First-principles data

Compound	Space group	Case	Method	Defect formation energy for a midgap Fermi level, minimized over the allowed atomic chemical potentials [eV]
realgar (arsenic(II) sulfide)	P2_1/c	Mo substituting for As	the study of a defect (r2SCAN+rVV10, against HSE06's band edges)	3.75